Calculated properties

Q: What does r²SCAN give for CsKLiH3 (P21/m)?
A: The unit cell volume (Z = 2) is 283.1 Å³.

Q: What does HSE06 give for B2 RuGa?
A: The volume of the conventional unit cell is 26.82 Å³, the number of formula units Z is 1 and the volume per atom is 13.41 Å³.